DFT results

According to HSE06, ZrAg2Cs2Te4 in C222, orthorhombic has an E_form of -0.95 eV/atom.

According to r²SCAN, Bi substituting for Sb in Sc2AsSb in P63/mmc (1 in 8) has a substitutional energy of 0.58 eV.

According to r²SCAN+U+rVV10, CrF5 in P21, monoclinic has an electron effective mass along b of 7.8 m_0.

At the r²SCAN and r²SCAN+rVV10 level, InS in R-3m, rhombohedral shows a highest polar LO phonon frequency of 316 1/cm.

According to r²SCAN+rVV10 with HSE06 band edges, Ta on the Hf site in HfS2 in R-3m, rhombohedral (in the growth environment that most promotes this defect) (remark: further charges may be stable) has a formation energy with the Fermi level at midgap of 0.11 eV.

According to BEEF-vdW, Al3GaInAs5 in Imm2, orthorhombic has a cell volume per atom of 25.0 A^3/atom.

At the r²SCAN level, Fe15Cr2Sm2 in R-3m, rhombohedral shows an incompressibility of 134 GPa.

At the r²SCAN + spin-orbit coupling level, Ca3As2P in P-62m, hexagonal (remark: The undoped crystal's own electrons and holes change the coefficient by 10 μV/K or more up to 10¹⁹ per cm³ at 300 K, up to 10²⁰ at 600 K and up to 10²⁰ at 900 K, and the second set's often at heavier doping and lower temperature too. Those values, of which some even have their sign reversed, hang on the gap, and on giving electrons and holes the same relaxation time. r2SCAN usually makes a gap too narrow. HSE06 gives these bands a gap of 0.37 eV) shows an intrinsic thermopower at 300 K of -193 μV K⁻¹, an intrinsic thermopower at 600 K of -169 μV K⁻¹ and an intrinsic thermopower at 900 K of -154 μV K⁻¹.

According to r²SCAN+rVV10, Si(111) [Fd-3m]/MgGeP2(110) [I-42d] has a separation work of 1.89 J m-2, a shortest nearest-neighbor distance across the interface of 2.24 Å and an interfacial dipole of 0.382 eV.

According to PBEsol, Mo4HfSc in F-43m, cubic has a cell volume per atom of 17.6 A^3/atom.

At the GAM level, Fe2RuSr3O9 in P-3m1, trigonal shows a net magnetic moment μ of 0.75 μ_B/atom.

According to r²SCAN+rVV10, Ir(111) on LiF(001) (rock salt structure) (remark: this method failed a lab check: a work of adhesion's change between two substrates) has an ideal work of separation (W_sep) of 0.430 J m-2, an adhesion work (no more than twice the surface energy of the metal) of 0.427 J m-2 and a θc of 149 °.